According to r²SCAN, BaP3 (space group C2/m) has a conventional cell volume (32 atoms) of 793.9 Å³.
According to r2SCAN+rVV10, HgPuCl6 (space group No. 12) has a unit cell volume (16 atoms) of 445.1 Å³ and a volume per atom of 27.82 Å³.
According to r²SCAN, Ca3MgO (space group No. 221) has a unit cell volume (Z = 1) of 122.0 Å³.
According to PBE+D3(BJ), ordered MoS1.5Se0.5 (space group No. 8) has a unit-cell volume of 213.2 Å³ and a number of atoms in the cell of 12.
According to HSE, MgZnSnO4 (space group No. 74) has a volume of the unit cell of 321.4 Å³ and a number of formula units Z of 4.
At the r²SCAN level, Hf2OsIn (space group No. 123) shows a conventional cell volume of 78.46 Å³ and a number of formula units Z of 1.
According to r²SCAN, SrHfTeO6 (space group No. 149) has a unit cell volume (9 atoms) of 132.4 Å³.
According to HSE, Ga5N3As2 (space group No. 160) has a cell volume V (hexagonal axes, Z = 3) of 464.2 Å³.
According to r²SCAN, LuAlSi (space group Cmcm) has a unit cell volume (Z = 4) of 220.1 Å³ and a volume per atom of 18.34 Å³.
According to HSE12s, BaY2O4 (space group No. 63) has a volume of the conventional unit cell (28 atoms) of 436.0 Å³.
According to r²SCAN, LaPtAs (space group No. 109) has a volume of the conventional unit cell of 272.9 Å³ and a number of formula units Z of 4.
According to HSE, alpha-NiMoO4 has a cell volume of 587.8 Å³ and a number of atoms in the cell of 48.
At the r2SCAN+rVV10 level, Po3Se4 (space group No. 13) shows a conventional cell volume (Z = 2) of 413.1 Å³ and a volume per atom of 29.51 Å³.
According to PET-OMat-S+D3(BJ) (machine-learned potential), ordered Mg0.5Zn0.5O (space group No. 156) has a unit cell volume of 48.04 Å³ and a number of atoms in the cell of 4.
At the GGA-PBEsol level, K2SrBe2F8 (space group R-3m) shows a volume of the unit cell (hexagonal axes, 39 atoms) of 513.2 Å³ and a volume per atom of 13.16 Å³.
According to GGA-PBEsol, ZrTiTe3 (space group No. 11) has a unit cell volume of 253.0 Å³ and a number of atoms in the cell of 10.
According to r2SCAN+rVV10, Pa3Co3Sb4 (space group No. 220) has a unit cell volume (Z = 4) of 800.0 Å³ and a volume per atom of 20.00 Å³.
At the AM05 level, khatyrkite (CuAl2) shows a unit cell volume (Z = 4) of 173.0 Å³.
At the GGA-PBEsol level, Ir shows a volume of the unit cell of 56.18 Å³, a number of atoms in the cell of 4 and a volume per atom of 14.05 Å³.
According to r2SCAN+D3(BJ), ordered Cd0.25Zn0.75S (space group No. 160) has a unit cell volume (hexagonal axes, 24 atoms) of 494.8 Å³.
According to vdW-DF-cx, CaY2O4 (space group Cmcm) has a unit-cell volume of 391.6 Å³, a number of formula units Z of 4 and a volume per atom of 13.99 Å³.
According to vdW-DF-cx, CuGaS2 (space group No. 166) has a unit cell volume (hexagonal axes) of 235.3 Å³, a number of formula units Z of 3 and a volume per atom of 19.61 Å³.
At the r2SCAN+rVV10 level, KMgCl3 (space group No. 127) shows a unit cell volume (10 atoms) of 236.9 Å³ and a volume per atom of 23.69 Å³.
According to GGA-PBE, Cs2AgSb (space group No. 63) has a conventional cell volume (16 atoms) of 701.3 Å³ and a volume per atom of 43.83 Å³.